orthorhombic ordered Sn0.25Si0.75 (010) (No. 42), H-terminated 14.4 Å slab; GGA-PBEsol; E_surf with the bulk solid and H2 molecules as reference states 0.311 J/m²
SnGe (P-3m1), (10-10) surface, 11.1 Å film, hydrogen-capped; r²SCAN; E_surf with the bulk solid and H2 molecules as reference states 0.196 J/m²